| Formula | Symmetry | Case | Functional | Remark | Result | experiment |
|---|---|---|---|---|---|---|
| CaIn2O4 | Fd-3m | - | LDA | doubtful | directionally averaged hole effective mass (harmonic mean) 1.703 mₑ | - |
| MnIn2PaO6 | R3 | - | r2SCAN+U | - | magnetic polarization J 0.51 T; spin polarization ratio at the Fermi level 91 % | - |
| K2VCl4 | I4/mmm, tetragonal | - | HSE06 | - | maximum absolute site-projected moment within V spheres 2.47 Bohr magnetons | - |
| LiZnVF6 | P321 | - | r2SCAN+U | - | valence-band separation Ev1 − Ev2 within the VBM spin channel 0.00 eV; depth of the opposite-spin valence-band top below the VBM 2.50 eV | - |
| Sc2ZrIr2 | P-3m1, trigonal | - | r2SCAN | - | CIELAB lightness 78; colour parameter a* -2; CIELAB yellow-blue coordinate b* 3; C* (CIELAB color) 4 | - |
| Fr4HBr3 | Cmmm, orthorhombic | - | r2SCAN+rVV10 | - | density-of-states mass of conduction electrons 0.85 mₑ; effective DOS Nc (T = 300 K) 2e+19 cm⁻³; energy of the next conduction band above the lowest one 0.36 eV; hole effective mass 7.9 mₑ; valence band DOS mass 7.5 mₑ; NV (300 K) 5.1e+20 cm⁻³ | - |
| La5Ni2 | C2/c, monoclinic | - | r2SCAN | - | volume 29 A^3/atom | - |
| ZnGa2Al4 | P21/m | - | r2SCAN | - | electronic density of states at the Fermi level N(EF) 0.37 per eV per atom | - |
| MgHgCd2S4 | I-42m, tetragonal | - | r2SCAN and r2SCAN+rVV10 | - | ordinary refractive index 2.339; refractive index nc (E ∥ c) 2.348 | - |
| TeSeF | P-1, triclinic | free-standing 2D crystal, 2 ML | LDA | - | computed bandgap energy 0.0 eV | - |
| Heusler Cu2MnSn | - | - | r2SCAN + SOC | - | spin magnetisation 0.80 T | saturation moment per atom 1.03 μB (L2_1) |
| interface between Zr3Cu4Si2 and GaN(000-1) | - | - | r2SCAN with HSE06 band edges | this method failed its lab check | Schottky barrier Φn 1.78 eV; Schottky barrier Φp 1.38 eV | - |